First-principles data

r²SCAN gives Ta8Au (space group I4/mmm) an average volume of tantalum atoms by Bader partitioning of 17.3 Å^3 and an average volume of gold atoms by Bader partitioning of 22.3 Å^3. r²SCAN+rVV10 gives CeScBr5 (space group P2_1/m) an average volume of cerium atoms by Bader partitioning of 21.2 Å^3, an average volume of scandium atoms by Bader partitioning of 12.0 Å^3 and an average volume of bromine atoms by Bader partitioning of 33.1 Å^3. r²SCAN+rVV10 gives KSnS4 (space group P2_1/c) an average volume of potassium atoms by Bader partitioning of 22.2 Å^3, an average volume of tin atoms by Bader partitioning of 16.1 Å^3 and an average volume of sulfur atoms by Bader partitioning of 29.7 Å^3. r²SCAN predicts that ZnTi3N2 (space group P6_3/mmc) has an average volume of zinc atoms by Bader partitioning of 20.7 Å^3, an average volume of titanium atoms by Bader partitioning of 9.3 Å^3 and an average volume of nitrogen atoms by Bader partitioning of 11.3 Å^3. r²SCAN gives BaRhIrB2 (space group I-4m2) an average volume of barium atoms by Bader partitioning of 26.4 Å^3, an average volume of rhodium atoms by Bader partitioning of 17.4 Å^3, an average volume of iridium atoms by Bader partitioning of 20.2 Å^3 and an average volume of boron atoms by Bader partitioning of 12.1 Å^3. r²SCAN+rVV10 gives Ti3Te2 (space group I4/mmm) an average volume of titanium atoms by Bader partitioning of 14.6 Å^3 and an average volume of tellurium atoms by Bader partitioning of 33.2 Å^3. r²SCAN+U gives LiNbO3-type FeScO3 (space group R3c) an average volume of iron atoms by Bader partitioning of 7.8 Å^3, an average volume of scandium atoms by Bader partitioning of 8.4 Å^3 and an average volume of oxygen atoms by Bader partitioning of 12.7 Å^3. r²SCAN+rVV10 gives Rb3AsS3 (space group P2_13) an average volume of rubidium atoms by Bader partitioning of 29.1 Å^3, an average volume of arsenic atoms by Bader partitioning of 27.2 Å^3 and an average volume of sulfur atoms by Bader partitioning of 37.4 Å^3. r²SCAN+rVV10 predicts that HfTe2 (space group P6_3mc) has an average volume of hafnium atoms by Bader partitioning of 14.8 Å^3 and an average volume of tellurium atoms by Bader partitioning of 39.6 Å^3. r²SCAN+U gives CaBiMn2O6 (space group Pmn21) an average volume of calcium atoms by Bader partitioning of 11.3 Å^3, an average volume of bismuth atoms by Bader partitioning of 15.9 Å^3, an average volume of manganese atoms by Bader partitioning of 7.0 Å^3 and an average volume of oxygen atoms by Bader partitioning of 11.7 Å^3. r²SCAN gives Gd6Al2GeS14 (space group P3) an average volume of gadolinium atoms by Bader partitioning of 16.6 Å^3, an average volume of aluminum atoms by Bader partitioning of 4.8 Å^3, an average volume of germanium atoms by Bader partitioning of 11.9 Å^3 and an average volume of sulfur atoms by Bader partitioning of 26.8 Å^3. r²SCAN gives SrMg11 (space group I4_1/amd) an average volume of strontium atoms by Bader partitioning of 24.5 Å^3 and an average volume of magnesium atoms by Bader partitioning of 24.2 Å^3.